Computed values

Dy3Ni6Si2 (Im-3m, cubic) by r²SCAN → interband ε2 (3 eV) 11, interband ε2 (5 eV) 8.0
Mg2NiPt (Cmmm, orthorhombic) by r²SCAN → interband ε2 (3 eV) 8.2, interband ε2 (5 eV) 4.8
Y4Te3Se (R-3m) by r²SCAN+rVV10 → interband ε2 (0.5 eV) 36, interband ε2 (0.75 eV) 21, interband ε2 (1 eV) 32, interband ε2 (1.25 eV) 11, interband ε2 (1.5 eV) 6.1, interband ε2 (2 eV) 3.2
Ti2NiGa2 (P4/mbm, tetragonal) by r²SCAN → interband ε2 (0.5 eV) 33, interband ε2 (0.75 eV) 36, interband ε2 (1 eV) 36, interband ε2 (1.25 eV) 29, interband ε2 (1.5 eV) 27, interband ε2 (2 eV) 28
BaNiAl4 (Pmma) by r²SCAN → interband ε2 (0.5 eV) 38, interband ε2 (0.75 eV) 34, interband ε2 (1 eV) 27, interband ε2 (1.25 eV) 29, interband ε2 (1.5 eV) 28, interband ε2 (2 eV) 21
CaMg2Ga6 (P6/mmm, hexagonal) by r²SCAN → interband ε2 (0.5 eV) 62, interband ε2 (0.75 eV) 32, interband ε2 (1 eV) 19, interband ε2 (1.25 eV) 19, interband ε2 (1.5 eV) 16, interband ε2 (2 eV) 31
Sc7In3N2 (Cmmm) by r²SCAN → interband ε2 (3 eV) 14, interband ε2 (5 eV) 9.1
SrIn6Sn5 (Immm, orthorhombic) by r²SCAN → interband ε2 (3 eV) 9.4, interband ε2 (5 eV) 1.8